Computed values

GGA-PBE run on FeCoNi in #156 (remark: another spin order may be lower) finished: net moment = 4.84 μB/formula unit
HSE06 hybrid DFT run on RbCr3O8 in C2/m finished: magnetic moment per formula unit = 0.00 μB
r²SCAN+rVV10 run on Li2MgIr2 in I4/mmm (remark: the magnetic order is undecided) finished: magnetic moment per formula unit = 0.33 μB
r2SCAN meta-GGA run on Zr4Zn2O in P4/mmm finished: total spin moment per formula unit = 0.00 μB
r2SCAN meta-GGA run on Mg4Hf2TaV2N9 in #12 finished: total spin moment per formula unit = 0.00 μB
r2SCAN meta-GGA run on LiCoAs in #62 finished: net moment per formula unit = 0.00 μB
r²SCAN+rVV10 run on LiInSi2Se6 in Fdd2 finished: total spin moment = 0.00 μB/formula unit
WC run on Co3PtNi2 in P3m1 (remark: another spin order may be lower) finished: magnetic moment = 6.59 μB per formula unit
r²SCAN+rVV10 run on GdMnSc22Te12Se24 in Pmm2 (remark: the magnetic order is undecided) finished: total spin moment per formula unit = 11.01 μB
r2SCAN meta-GGA run on Zr3Te in #82 finished: M_tot = 0.00 μB per formula unit
vdW-DF-cx run on rock-salt CoH (remark: other calculations of this phase find no net moment) finished: total magnetic moment = 1.10 μB per formula unit
r2SCAN meta-GGA run on MnSbSe2Br in #62 (remark: not the ground state) finished: total magnetic moment = 5.0 μB/formula unit
r²SCAN+rVV10 run on MoZn4In7Sn4Sb15I in #1 finished: total magnetic moment = 0.00 μB per formula unit
GGA-PBEsol run on Ti3InGaB4 in #31 finished: M_tot = 0.00 μB per formula unit
GGA-PBE run on Cu3Au-type MnZn3 (remark: not the ground state) finished: total magnetic moment per formula unit = 2.76 μB
HISS run on NaLi2CrO4 in I-42m (remark: other calculations of this phase find no net moment) finished: magnetic moment per formula unit = 1.00 μB
GGA-PBEsol run on CoFe8Ni3 in #10 (remark: another spin order may be lower) finished: total spin moment = 24.54 μB per formula unit
HSE06 hybrid DFT run on TlFeF6 in #148 finished: total magnetic moment = 0.00 μB/formula unit
r2SCAN meta-GGA run on CoCu2 in #139 (remark: another spin order may be lower) finished: magnetic moment per formula unit = 1.74 μB
DFT-LDA run on Co3Rh in #187 finished: total magnetic moment = 5.15 μB/formula unit
r2SCAN meta-GGA run on Pt2NiGa in P4/mmm finished: net magnetic moment = 0.89 μB per formula unit
r2SCAN meta-GGA run on KLaAg6Sc3NbO12 in #149 finished: net magnetic moment = 0.00 μB/formula unit
r²SCAN+rVV10 run on LiLa3Se4 in Cmmm finished: total magnetic moment = 0.00 μB per formula unit
r²SCAN0 run on CsYHf2O6 in #162 finished: magnetic moment per formula unit = 0.00 μB